Calculated properties

crystal; space group; case; method; remark; result; experiment
MgAgIn; P6̄2m; -; r2SCAN meta-GGA; -; "permittivity at 633 nm (ε1) -19; permittivity at 633 nm (ε2) 28"; -
ordered Mg₀.₅Zn₀.₅O; Pmn2₁; biaxial ε_∥ = +0.8%, (001) plane; PBEsol on HSE06 bands + spin-orbit coupling; -; "electron mobility at 300 K (mean over directions) 241.3 cm²/(V s); electron mobility at 300 K (in the strained plane, on average) 254.0 cm²/(V s); electron mobility at 300 K (normal to the strained plane) 216.1 cm²/(V s)"; -
Sr₂FeGaO₅; Cmc2₁; -; r2SCAN+U; -; distance to the next valence band of its spin 0.00 eV; -
Ba₂NiSi₃; P6̄2m; neutral vacant silicon site, Wyckoff position 6k (0.22, 0.54, 0.5), Si-rich limit; r2SCAN meta-GGA; -; formation energy 1.30 eV; -
rhodium ditelluride; C2/m; spin polarization neglected; r2SCAN+rVV10; -; formation energy -0.48 eV/atom; -
AgGaS2; P3m1; -; r2SCAN meta-GGA; -; "shear modulus (Hill average) 21.48 GPa; Young's modulus (Hill average) 59.26 GPa; elastic constant C11 113.1 GPa; elastic constant C12 66.21 GPa; elastic constant C13 50.72 GPa"; AgGaS2 (I-42d): shear modulus = 19 GPa, Young's modulus = 52 GPa
Cu2CdSnSe2S2; C2; interstitial H; r2SCAN with HSE06 band edges; -; "transition level above valence band (+1/0) 0.85 eV; transition level below conduction band (+1/0) 0.01 eV"; -
Ca₃Fe₂B₄C₄As₂; C2; -; r2SCAN meta-GGA; -; volume 13.1 Å³/atom; -
Hf2N2Se; P63/mmc; -; HSE06 hybrid DFT; -; volume 14.9 Å³/atom; -
HgIn₃F₃; P2₁/m; -; r2SCAN+rVV10; -; "mean Bader charge (Hg) -0.36 e; mean Bader charge (In) 0.94 e; mean Bader charge (F) -0.82 e"; -
URhIn; P6̄2m; biaxial ε_∥ = +1.5%, (0001) plane; DFT (PBEsol); -; "lattice constant a 7.227 Å; lattice constant c 4.019 Å; density 12.49 g/cm³; mean distance to the nearest neighbour 2.800 Å; shortest distance from U to its first shell of neighbours 2.959 Å; longest distance from U to its first shell of neighbours 3.304 Å"; -
Ba₂CaAg₃Bi₄; P4̄m2; -; r2SCAN+rVV10; -; volume 30.6 Å³/atom; -
Co₂AsTe₂; P6₃/mmc; -; r2SCAN+rVV10; -; bulk modulus 58 GPa; -
zinc-blende MgSe; F-43m; -; r2SCANh; -; calculated band gap 3.88 eV; band gap = 4.05 eV (zinc blende, 300 K)
Ba3SrFe2O9; P-3m1; -; r2SCAN+U shifted to the HSE06 gap; -; "calculated onset above band gap 0.23 eV; onset of direct absorption at 10 per μm 2.04 eV; direct absorption at 589 nm 29 per μm; efficiency of an ideal solar cell 0.5 μm thick by direct absorption 24.4 %"; -
Na₄PtOS₂; Pbam; -; r2SCAN meta-GGA; -; "shear modulus 24 GPa; Young's modulus 60 GPa"; -
antiperovskite Ni₃ZnC; -; -; r2SCAN meta-GGA; -; "strongest Raman line efficiency 0 ×10⁻⁹ per cm per sr; total Raman efficiency 0 ×10⁻⁹ per cm per sr"; -
MgLa₂Y; P4mm; -; DFT (PBEsol); -; lowest optical phonon at the zone centre (negative if imaginary) 66.37 cm⁻¹; -
Ag3Cu2; P4/mmm; Zn substituting for Ag (next to 12 Ag), 1 in 24; MACE-MPA-0 (machine-learned potential); -; substitution energy -0.10 eV; -
Tl2CeGeS4; P2/m; -; r2SCAN+rVV10; -; "energy above hull 107 meV/atom; cohesive energy 4.15 eV/atom; density 6.14 g/cm³; formation energy with spin-orbit coupling -0.941 eV/atom"; -
Sr₃P₆O₆N₈; P3̄; interstitial nitrogen; r2SCAN with HSE06 band edges; further charges may be stable; "unpaired electrons (charge +3) 0.00; unpaired electrons (charge +2) 1; unpaired electrons (charge +1) 0.00; unpaired electrons (charge -1) 0.00; unpaired electrons (charge -3) 0.00"; -
SrAgAs (101̄2) surface; P6₃/mmc; terminated by AgAs over 2 Sr; r2SCAN meta-GGA; -; work function 3.21 eV; -
Co₃Ir₂Pt₂; C2/m; -; r2SCAN meta-GGA; -; elastic constant (C46) -22.3 GPa; -
SrCaAl2Si2N6; P1; electrons; HSE06 + spin-orbit coupling; -; "Seebeck coefficient at 300 K (doping 1e+18 per cm³) -596 μV/K; Seebeck coefficient at 300 K (doping 1e+19 per cm³) -398 μV/K; Seebeck coefficient at 300 K (doping 1e+20 per cm³) -205 μV/K; Seebeck coefficient at 300 K (doping 1e+21 per cm³) -62 μV/K"; -